formula  space group  method  remark  net magnetic moment [μB per formula unit]
Mn2Co3Si  Cmmm, No. 65  r²SCAN  -  9.13
Co4P6N12O  I-43m, No. 217  BEEF-vdW  not the ground state  12.00